Crystal & Space group & Method & Remark & Result \\
\hline
Hf2VCo5B2 & P4/mbm & r2SCAN & - & unit cell volume 228.6 Å³; number of formula units Z 2 \\
ZnSiS$_3$ & R$\bar{3}$ & vdW-DF-C09 & - & unit cell volume (hexagonal axes) 517.7 Å³; number of atoms in the cell 30; volume per atom 17.26 Å³ \\
magnesium metasilicate & C2/m & rigid-ion Morse (force field) & - & conventional cell volume (20 atoms) 190.0 Å³ \\
B$_5$AlN$_6$ & R3 & PBEsol & - & unit-cell volume (hexagonal axes, 36 atoms) 236.7 Å³ \\
Ti$_2$Zn$_2$Al & Cmmm & r2SCAN & - & conventional cell volume (Z = 2) 154.3 Å³ \\
MgCd2ZnSe4 & P-42m & r2SCAN & - & unit-cell volume 212.6 Å³; number of atoms in the cell 8 \\
NbMo$_3$S$_8$ & R3m & r2SCAN+D3(BJ) & - & volume of the unit cell (hexagonal axes) 646.8 Å³; number of atoms in the cell 36; volume per atom 17.97 Å³ \\
TiSi$_4$C$_4$Sn & Cm & PET-MAD-S 1.6 (machine-learned potential) & - & cell volume V 271.6 Å³; number of formula units Z 2 \\
Ag$_3$BiSe$_4$ & I$\bar{4}$2m & HSE06 & - & unit cell volume (Z = 2) 459.3 Å³; volume per atom 28.71 Å³ \\
double perovskite Ba2YBiO6 & Fm-3m & r2SCAN+rVV10 & - & conventional cell volume (40 atoms) 630.4 Å³ \\
Pd$_3$PtSe$_8$ & R$\bar{3}$m & r2SCAN+rVV10 & - & cell volume V (hexagonal axes) 796.0 Å³; number of atoms in the cell 36 \\
LiSrNiF$_6$ & Pmmm & r2SCAN+U & - & cell volume (Z = 1) 113.3 Å³; volume per atom 12.59 Å³ \\
NaH$_2$PO$_3$Te & Cm & MACE-MPA-0 (machine-learned potential) & doubtful: it relaxed to a cell whose proportions differ from the given one's by over 8% & volume of the unit cell 263.1 Å³; number of atoms in the cell 16 \\
La$_2$MgCoSb & P4/mmm & r2SCAN+rVV10 & - & unit cell volume 130.2 Å³; number of atoms in the cell 5 \\
MnCo$_2$Ga$_8$ & P4/mmm & r2SCAN & - & unit cell volume 177.8 Å³; number of atoms in the cell 11 \\
Al$_3$InP$_4$ & P$\bar{4}$3m & GFN1-xTB (tight binding) & - & unit cell volume 181.2 Å³; number of formula units Z 1 \\